Simulation summary

Compound	Space group	Method	Result
Al₅P₂As₃	R3m	r²SCAN	conventional cell volume (hexagonal axes) 657.7 Å³; number of formula units Z 3
CdZrN₂	R3̄m	GGA-PBE	conventional cell volume (hexagonal axes, 12 atoms) 157.8 Å³; volume per atom 13.15 Å³